First-principles data

Task: estimate the r²SCAN+rVV10 result for amorphous Mg28In26Sn23Zn23 oxide (remark: a learned potential made the glass).
Answer: density (d) 5.715 g/cm3, E 116.663 GPa, average cation coordination number 5.113, average bond length d_avg 2.070 Å and energy of formation -1.997 eV atom⁻¹

Q: What does r²SCAN+rVV10 give for Sb2SeS2 (Pnma)?
A: The theoretical density is 4.57 g/cm3.

Task: estimate the r²SCAN+rVV10 result for amorphous Ge10Te75Se15 (remark: a learned potential made the glass).
Answer: density (d) 5.390 g/cm3, E 17.7 GPa, average number of nearest neighbors per atom 2.34, average bond length d_avg 2.703 Å and energy of formation 0.0618 eV atom⁻¹

Task: estimate the r²SCAN+rVV10 result for Bi6Sn4Te5 (P-3m1).
Answer: theoretical density 7.88 g/cm3, decomposition energy (negative if stable) 17 meV atom⁻¹, E_coh 2.94 eV atom⁻¹ and DOS at EF 0.39 per eV per atom